First-principles data

PBEsol run on As2S5 (Fdd2) finished: unit cell volume = 1524 Å³, number of atoms in the cell = 56
r2SCAN+rVV10 run on Y6BiP4 (Cmcm) finished: unit cell volume = 1097 Å³, number of formula units Z = 4
HSE06 run on Ti₂LaSi₂N (No. 139) finished: unit cell volume = 208.5 Å³, number of atoms in the cell = 12, volume per atom = 17.37 Å³
r2SCAN run on Zr₂GeTe (No. 160) finished: unit cell volume (hexagonal axes, 12 atoms) = 272.0 Å³
r2SCAN run on AgCoMg₂ (No. 123) (remark: doubtful: a missing or small moment may come from starting with too little spin, or none) finished: unit cell volume (Z = 1) = 62.08 Å³, volume per atom = 15.52 Å³
HSE06 run on Zn₆S₅Te (No. 8) finished: unit cell volume (24 atoms) = 512.4 Å³
MACE-MPA-0 (machine-learned potential) run on Ti₂GeO₆ (No. 15) finished: unit cell volume (Z = 4) = 724.5 Å³
PBEsol run on HgCd₃Se₄ (No. 166) finished: unit cell volume (hexagonal axes) = 538.7 Å³, number of formula units Z = 3, volume per atom = 22.44 Å³
PBEsol run on AlTlCu₂S₄ (No. 121) finished: unit cell volume = 316.6 Å³, number of atoms in the cell = 16, volume per atom = 19.78 Å³
PET-OMAD-S (machine-learned potential) run on Ta3Au (Cmmm) finished: unit cell volume = 138.9 Å³, number of formula units Z = 2
PBEsol run on MoWNb (No. 156) finished: unit cell volume (3 atoms) = 48.23 Å³
HSE06 run on Ag2HgZrS2TeSe (P1) finished: unit cell volume = 223.0 Å³, number of formula units Z = 1, volume per atom = 27.87 Å³
MACE-MPA-0 (machine-learned potential) run on Cu₄Ru₅NiIr₂ (No. 8) finished: unit cell volume = 319.7 Å³, number of atoms in the cell = 24, volume per atom = 13.32 Å³
r2SCAN run on HfPbSiO₅ (No. 15) finished: unit cell volume = 434.0 Å³, number of atoms in the cell = 32, volume per atom = 13.56 Å³
PET-OMat-S (machine-learned potential) run on Sn₄Ni₂Co (No. 12) finished: unit cell volume (Z = 2) = 252.9 Å³, volume per atom = 18.06 Å³
r2SCAN run on Sn₃In₂Rh₆B₂ (No. 189) finished: unit cell volume = 211.0 Å³, number of atoms in the cell = 13
PBEsol run on Hf₃As₄ (No. 220) finished: unit cell volume = 519.9 Å³, number of atoms in the cell = 28
r2SCAN run on trinickel phosphide (No. 182) finished: unit cell volume (Z = 2) = 96.45 Å³
PBEsol run on Pd₃PtP (No. 12) finished: unit cell volume = 295.6 Å³, number of formula units Z = 4
r2SCAN0 run on orthorhombic silver(I) sulfate finished: unit cell volume = 760.5 Å³, number of atoms in the cell = 56
PBEsol run on NbTiBa₂O₆ (No. 123) finished: unit cell volume (10 atoms) = 131.5 Å³
PBE run on HfPdSb (Pnma) finished: unit cell volume = 236.2 Å³, number of formula units Z = 4
r2SCAN run on CuZr₃S (No. 63) finished: unit cell volume (Z = 4) = 384.2 Å³, volume per atom = 19.21 Å³
r2SCAN run on Ti3S (P42/n) finished: unit cell volume (Z = 8) = 475.8 Å³, volume per atom = 14.87 Å³
HSE06 run on CsCl-type cobalt monosilicide finished: unit cell volume (Z = 1) = 21.08 Å³
r2SCAN run on Bi₂Ni₂Sr (No. 11) finished: unit cell volume = 226.1 Å³, number of atoms in the cell = 10
PBEsol run on In4PAs3 (Cm) finished: unit cell volume = 440.1 Å³, number of formula units Z = 2, volume per atom = 27.51 Å³
BLYP run on ruthenium metal (No. 225) finished: unit cell volume (4 atoms) = 58.21 Å³
PET-OMat (a learned potential that was trained on PBE), at its own relaxed structure and not DFT's run on AgHf (No. 129) finished: unit cell volume = 78.56 Å³, number of atoms in the cell = 4
PET-MAD-S 1.6 (machine-learned potential) run on hexagonal barium titanium oxide (No. 194) finished: unit cell volume = 395.3 Å³, number of formula units Z = 6
r2SCAN+rVV10 run on CsNiI3 (P63/mmc) finished: unit cell volume = 365.8 Å³, number of atoms in the cell = 10
r2SCAN run on Al₃Pt₁₇Tm₄ (No. 8) finished: unit cell volume = 770.9 Å³, number of formula units Z = 2